Formula & Symmetry & System & Method & Remark & Result \\
\hline
gold(I) chloride (AuCl) & I41/amd & hole carriers & r2SCAN + spin-orbit coupling & - & Seebeck coefficient at 300 K (doping 1e+18 per cm³) 429 μV/K; Seebeck coefficient at 300 K (doping 1e+19 per cm³) 240 μV/K; Seebeck coefficient at 300 K (doping 1e+20 per cm³) 95 μV/K; Seebeck coefficient at 300 K (doping 1e+21 per cm³) 34 μV/K \\
Ca2TiSiO6 & Fm-3m & holes & r2SCAN + spin-orbit coupling & - & Seebeck coefficient at 300 K (doping 1e+18 per cm³) 694 μV/K; Seebeck coefficient at 300 K (doping 1e+19 per cm³) 496 μV/K; Seebeck coefficient at 300 K (doping 1e+20 per cm³) 302 μV/K; Seebeck coefficient at 300 K (doping 1e+21 per cm³) 134 μV/K \\
ordered Mg0.25Hg0.75Se & P-43m & hole carriers & r2SCAN + spin-orbit coupling & The undoped crystal's own electrons and holes change the coefficient by 10 μV/K or more up to 10¹⁸ per cm³ at 300 K, up to 10¹⁹ at 600 K and up to 10²⁰ at 900 K, and the second set's often at heavier doping and lower temperature too. Those values, of which some even have their sign reversed, hang on the gap, and on giving electrons and holes the same relaxation time. r2SCAN usually makes a gap too narrow. HSE06 gives these bands a gap of 0.65 eV & Seebeck coefficient at 300 K (doping 1e+18 per cm³) 503 μV/K; Seebeck coefficient at 300 K (doping 1e+19 per cm³) 327 μV/K; Seebeck coefficient at 300 K (doping 1e+20 per cm³) 150 μV/K; Seebeck coefficient at 300 K (doping 1e+21 per cm³) 57 μV/K \\
CaNb2O4 & Pbcm & holes & HSE06 + spin-orbit coupling & - & Seebeck coefficient at 300 K (doping 1e+18 per cm³) 441 μV/K; Seebeck coefficient at 300 K (doping 1e+19 per cm³) 248 μV/K; Seebeck coefficient at 300 K (doping 1e+20 per cm³) 91 μV/K; Seebeck coefficient at 300 K (doping 1e+21 per cm³) 23 μV/K \\
N2 O3 Ti3 & Cmcm & hole carriers & r2SCAN + spin-orbit coupling & - & Seebeck coefficient at 300 K (doping 1e+18 per cm³) 482 μV/K; Seebeck coefficient at 300 K (doping 1e+19 per cm³) 287 μV/K; Seebeck coefficient at 300 K (doping 1e+20 per cm³) 117 μV/K; Seebeck coefficient at 300 K (doping 1e+21 per cm³) 39 μV/K \\
Cu2ZnSnSe3S & P1 & electrons & r2SCAN + spin-orbit coupling & The undoped crystal's own electrons and holes change the coefficient by 10 μV/K or more up to 10¹⁸ per cm³ at 600 K and up to 10¹⁹ at 900 K, and the second set's often at heavier doping and lower temperature too. Those values hang on the gap, and on giving electrons and holes the same relaxation time. r2SCAN usually makes a gap too narrow. HSE06 gives these bands a gap of 0.86 eV & Seebeck coefficient at 300 K (doping 1e+18 per cm³) -156 μV/K; Seebeck coefficient at 300 K (doping 1e+19 per cm³) -58 μV/K; Seebeck coefficient at 300 K (doping 1e+20 per cm³) -60 μV/K \\
Cd1 Te3 Zn2 & Cc & n-type conduction & HSE06 + spin-orbit coupling & - & Seebeck coefficient at 300 K (doping 1e+18 per cm³) -217 μV/K; Seebeck coefficient at 300 K (doping 1e+19 per cm³) -73 μV/K \\
bismuth(III) carbonate (Bi2(CO3)3) & I213 & hole carriers & HSE06 + spin-orbit coupling & - & Seebeck coefficient at 300 K (doping 1e+18 per cm³) 587 μV/K; Seebeck coefficient at 300 K (doping 1e+19 per cm³) 391 μV/K; Seebeck coefficient at 300 K (doping 1e+20 per cm³) 211 μV/K; Seebeck coefficient at 300 K (doping 1e+21 per cm³) 92 μV/K \\
beta-PrZnPO & - & hole carriers & DFT-HSE06 & - & Seebeck coefficient at 300 K (doping 1e+18 per cm³) 524 μV/K; Seebeck coefficient at 300 K (doping 1e+19 per cm³) 327 μV/K; Seebeck coefficient at 300 K (doping 1e+20 per cm³) 142 μV/K; Seebeck coefficient at 300 K (doping 1e+21 per cm³) 22 μV/K \\
Ba2 F6 O1 Sn1 & Cc & hole carriers & r2SCAN + spin-orbit coupling & The holes are so heavy that they may hop rather than move in bands, which the calculation assumes & Seebeck coefficient at 300 K (doping 1e+18 per cm³) 720 μV/K; Seebeck coefficient at 300 K (doping 1e+19 per cm³) 521 μV/K; Seebeck coefficient at 300 K (doping 1e+20 per cm³) 324 μV/K; Seebeck coefficient at 300 K (doping 1e+21 per cm³) 133 μV/K \\
cadmium sulfide (CdS) & R3m & hole carriers & HSE06 + spin-orbit coupling & - & Seebeck coefficient at 300 K (doping 1e+18 per cm³) 561 μV/K; Seebeck coefficient at 300 K (doping 1e+19 per cm³) 364 μV/K; Seebeck coefficient at 300 K (doping 1e+20 per cm³) 182 μV/K; Seebeck coefficient at 300 K (doping 1e+21 per cm³) 61 μV/K \\
NbSiSb & P4/nmm & electrons & r2SCAN + spin-orbit coupling & The undoped crystal's own electrons and holes change the coefficient by 10 μV/K or more up to 10²¹ per cm³ at 300 K, up to 10²¹ at 600 K and up to 10²¹ at 900 K, and the second set's often at heavier doping and lower temperature too. Those values hang on the overlap, and on giving electrons and holes the same relaxation time. HSE06 gives these bands no gap & Seebeck coefficient at 300 K (doping 1e+18 per cm³) -7 μV/K; Seebeck coefficient at 300 K (doping 1e+19 per cm³) -7 μV/K; Seebeck coefficient at 300 K (doping 1e+20 per cm³) -8 μV/K; Seebeck coefficient at 300 K (doping 1e+21 per cm³) -6 μV/K \\